First-principles data

[r2SCAN] ScTaAl in P4/nmm: ρλ along the worst axis = 60.5 ×10⁻¹⁶ Ω m²
[r2SCAN] SrCuGe2 in Cmcm: ρλ along the worst axis = 42.7 ×10⁻¹⁶ Ω m²
[r2SCAN] Ca2Cu2In in Cmmm: ρλ along the worst axis = 15.6 ×10⁻¹⁶ Ω m²
[r²SCAN+rVV10] Zr2TaTe6 in C2/m: ρλ along the worst axis = 166 ×10⁻¹⁶ Ω m²
[r2SCAN] SrAg in Pnma: ρλ along the worst axis = 30.7 ×10⁻¹⁶ Ω m²
[r2SCAN] Fe2RhPt6 in C2/m: ρλ along the worst axis = 14.9 ×10⁻¹⁶ Ω m², current spin polarisation P = 36 %